DFT results

formula, space group, functional, result
Nb3Ir2NiZnAl2, Amm2, r2SCAN+SOC, volume of the unit cell (Z = 2) 271.9 Å³; volume per atom 15.11 Å³
β-silver molybdate, -, LAK, volume of the unit cell 840.6 Å³; number of formula units Z 8; volume per atom 15.01 Å³